compound, symmetry, case, theory, remark, electron effective mass [m_e]
Ca4Mg2SbAsBi2, Cm, -, r2SCAN meta-GGA, -, 0.32
ordered Ba0.25Ca0.75GeO3, Pm, biaxially strained by -2.4% in the (100) plane, DFT (PBEsol), -, 0.40
NaAl2WO6, C2/c, -, r2SCAN+U, -, 8.30
La8Cu3O16, P1, -, r2SCAN meta-GGA, -, 2.60
ordered Hg0.4Mg0.6S0.8Se0.2, R3m, -, WC, doubtful: the differences between the cells may be largely numerical noise or rounding, 0.11
Tl2UV2S6, C2/m, -, r2SCAN meta-GGA, -, 2.80
MgHg(SO4)2, C2/m, -, r2SCAN meta-GGA, -, 0.93
ordered Rb0.5K0.5SbO2, C2, -, r2SCAN meta-GGA, -, 0.79